Measurements on Mo (bcc, Im-3m) at ambient pressure find a resistivity of 5 μΩ cm (298 K).
Q: What does PBEsol give for Mo (at 7.5 GPa)?
A: The bulk resistivity at room temperature is 4.8 μΩ cm.

Task: estimate the PBEsol result for rocksalt LuN.
Answer: K0 185 GPa

Task: estimate the PBEsol result for SrTl [Pm-3m].
Answer: K0 30 GPa

Task: estimate the r2SCAN result for lutetium nickel silicide (LuNi2Si2) [I4/mmm, tetragonal].
Answer: unit-cell edge length a 3.893 angstrom, c 9.427 angstrom, calculated density 8.102 g/cm^3 and nearest-neighbor distance averaged over all atoms 2.417 angstrom

Task: estimate the r²SCAN+rVV10, averaged at 300 K result for Bi2InSe4Cl [R3m, rhombohedral].
Answer: direction-averaged hole mass 1.23 mₑ

Q: What does r²SCAN+rVV10 give for K4HfTe3Cl2 [P21/m]?
A: The calculated density is 4.00 g/cm^3, the energy relative to the most stable decomposition products is 7 meV atom⁻¹ and the cohesive energy is 3.67 eV atom⁻¹.

Task: estimate the r²SCANh result for Li2BaGeS4 [I-42m, tetragonal].
Answer: ΔHf -1.48 eV atom⁻¹

Q: What does r²SCAN+rVV10 give for Cs4Al3Cl13 [R3]?
A: The total magnetic moment per atom is 0.00 μB per atom.

Task: estimate the r2SCAN result for cobalt beryllium boride (CoBeB) [Pna2_1, orthorhombic].
Answer: calculated density 5.67 g/cm^3, cohesive energy 5.02 eV atom⁻¹ and N(EF) 0.10 per eV per atom

Q: What does r²SCAN+rVV10 give for ordered NaBr0.5Cl2.5 [R-3m, rhombohedral]?
A: The calculated density is 2.57 g/cm^3 and the cohesive energy is 2.29 eV atom⁻¹.

Task: estimate the LDA result for gallium nitride (GaN) (-3% uniaxial strain along [0001]).
Answer: E_strain 11.35 meV atom⁻¹ and uniaxial stress (+ tensile, − compressive) -10.68 GPa

Q: What does PBEsol give for intermetallic AgCuIn3 [P3m1, trigonal]?
A: The D(E) averaged from about 0.2 eV below to about 0.2 eV above EF is 0.360 states/eV per atom, the ħω_p (directional average) is 7.250 eV, the basal-plane Drude plasma energy ħω_p is 7.180 eV, the Drude ħω_p (c-axis component) is 7.389 eV, the ρ × λ (directional average) is 10.71 10⁻¹⁶ Ω m² and the product of resistivity and electron mean free path in the ab plane is 11.11 10⁻¹⁶ Ω m².

Q: What does r²SCAN+rVV10, averaged at 300 K give for strontium lead selenide (Sr2PbSe3) [P4/mmm, tetragonal]?
A: The direction-averaged hole mass is 0.21 mₑ.

Q: What does CHGNet 0.3.0 (machine-learned potential) give for Mn3SO6 [R-3, rhombohedral] (remark: not the ground state)?
A: The lowest optical phonon frequency at Γ (imaginary shown as negative) is 105.0 cm⁻¹.

Q: What does r2SCAN give for Te3O8 [C2]?
A: The calculated density is 5.80 g/cm^3, the energy relative to the most stable decomposition products is 16 meV atom⁻¹ and the cohesive energy is 3.65 eV atom⁻¹.

Q: What does r²SCAN+rVV10 give for Tl4SnSe3S [Cc]?
A: The cell volume per atom is 30.1 Å^3/atom.